Simulation summary

DFT (r2SCAN) run on ZrMo2Mn9 in Cm finished: ρ = 7.59 g cm⁻³
DFT (r2SCAN) run on Y3MgAgAu2Al2 in Amm2 finished: CIE L* = 80, a* = 0.00, b* = 3, C* value in CIELAB color space = 3
DFT (r2SCAN) run on ScBC in Immm finished: ⟨q_Bader⟩(Sc) = 1.36 e, ⟨q_Bader⟩(B) = 0.36 e, ⟨q_Bader⟩(C) = -1.71 e
DFT (r2SCAN) run on IrPd2Zn8 in Immm, #71 finished: interband imaginary permittivity ε″ at 0.5 eV = 43, interband imaginary permittivity ε″ at 0.75 eV = 37, interband imaginary permittivity ε″ at 1 eV = 30, interband imaginary permittivity ε″ at 1.25 eV = 21, interband imaginary permittivity ε″ at 1.5 eV = 17, interband imaginary permittivity ε″ at 2 eV = 18
hybrid DFT (HSE06) run on LiInZrS4 in Imma, #74 finished: computed direct gap Eg^dir = 2.14 eV, computed band gap with SOC = 2.07 eV
DFT (r2SCAN) run on Ca2Hf3O8 in C2/m, #12 finished: low-frequency dielectric constant = 14.6
DFT (r2SCAN) run on crystalline Al3Nb on top of HfO2, with 4.5 O/nm² at the interface (remark: a learned potential made the glass) finished: work function of the metal surface exposed by separating the interface = 4.824 eV, unrelaxed W_sep = 3.633 J m⁻²
DFT (r2SCAN) run on Lu2MnSi4 in Amm2 finished: cell volume per atom = 17.2 Å³ per atom
r2SCAN+rVV10 run on TbBi (terbium bismuthide) in Pm-3m, #221, (110)-oriented surface finished: WF = 3.91 eV
DFT (r2SCAN) run on YScMg4 in F-43m, #216 finished: interband imaginary permittivity ε″ at 0.5 eV = 90, interband imaginary permittivity ε″ at 0.75 eV = 61, interband imaginary permittivity ε″ at 1 eV = 29, interband imaginary permittivity ε″ at 1.25 eV = 15, interband imaginary permittivity ε″ at 1.5 eV = 8.5, interband imaginary permittivity ε″ at 2 eV = 12
hybrid DFT (HSE06) run on RbTe2O6 in P6_3mc, #186 finished: computed direct gap Eg^dir = 3.39 eV
r2SCAN+rVV10 run on LaRh2(110) deposited on CoGe2(201) finished: work of separation (WoS) = 3.35 J m⁻², d_min (film–substrate) = 2.40 Å, contact potential difference Φ(LaRh2) − Φ(CoGe2) = -0.92 eV
hybrid DFT (HSE06) run on AgBO2 (silver metaborate) in C2/m, #12 finished: average electron effective mass = 0.71 m0
r2SCAN + spin-orbit coupling run on NaCu3Te2 in R-3m, #166, mobile holes (h⁺) (remark: The undoped crystal's own electrons and holes change the coefficient by 10 μV/K or more up to 10¹⁸ per cm³ at 600 K and up to 10¹⁹ at 900 K, and the second set's often at heavier doping and lower temperature too. Those values, of which some even have their sign reversed, hang on the gap, and on giving electrons and holes the same relaxation time. r2SCAN usually makes a gap too narrow. HSE06 gives these bands a gap of 0.79 eV) finished: peak relaxation-time-normalized power factor at 300 K = 6.2 ×10¹⁰ W/(m K² s), peak relaxation-time-normalized power factor at 600 K = 25 ×10¹⁰ W/(m K² s), peak relaxation-time-normalized power factor at 900 K = 52 ×10¹⁰ W/(m K² s)
r2SCAN+rVV10 with HSE06 band edges run on ordered Cd0.5Zn0.5Te in Cm, #8, Cd vacancy (V_Cd), Wyckoff position 2a (0.24, 0, 0.74) finished: E(0/+2) - E_VBM = 0.08 eV, E_CBM - E(0/+2) = 1.75 eV, E(-1/0) - E_VBM = 0.20 eV, E_CBM - E(-1/0) = 1.63 eV, E(-2/-1) - E_VBM = 0.49 eV, E_CBM - E(-2/-1) = 1.34 eV
r2SCAN+rVV10 run on Tl3Sc2PuSe6 in C2/m finished: formation energy from the elements = -1.43 eV per atom
hybrid DFT (HSE06) run on FeCoGa in P-3m1 finished: computed band gap Eg = 0.00 eV
DFT (LDA) run on Mg2ZnBN3 in P6_3/mmc, #194, neutral N vacancy (V_N) (5-fold site), 42-atom supercell, referenced to the pure elements (remark: doubtful: it includes the strain energy of another functional's geometry) finished: formation enthalpy = 3.67 eV
DFT (r2SCAN) run on TiMoSb4 in Cm, #8 finished: reflectance at a wavelength of 450 nm = 52 %, reflectance at a wavelength of 550 nm = 51 %, reflectance at a wavelength of 633 nm = 51 %, reflectance at a wavelength of 650 nm = 52 %
DFT (r2SCAN) run on CrCoIr2 in Pmmn finished: magnetization = 0.15 T, spin polarization P at the Fermi energy = -41 %
DFT (r2SCAN) run on SrRhGe2 in Cmcm, #63 finished: modulus of elasticity in shear = 30.2 GPa, E-modulus = 81.1 GPa, Poisson's ratio = 0.34, ρ = 6.60 g cm⁻³, K = 83.9 GPa, universal elastic anisotropy index = 0.50
DFT (r2SCAN) run on Al2S3 (aluminium sulfide) in Fddd, #70 finished: formation energy from the elements = -1.19 eV per atom; vs lab value: Al2S3 (P61): formation enthalpy -172.9 kcal/mol (298 K, combustion microbomb calorimetry)
a photodiode's simulation (drift-diffusion, with HSE06's gap and AMSET on r2SCAN's bands) run on Ra2Mg(BO3)2 in R-3m finished: η × f_3dB = 0.00 GHz, QE at 213 nm = 0.00 %
DFT (r2SCAN) run on Y3Ni2B2N3 in I4/mmm, #139 finished: avg. Im ε_inter for λ from 800 to 2500 nm = 11